PET-OMAD-S (machine-learned potential) predicts that Sn4Sb3As (Pm-3m) (remark: doubtful: the cell and its end members may not have kept one structure) has an enthalpy of mixing ΔH_mix from the Fm-3m end members SnAs and SnSb of 32.49 meV/atom.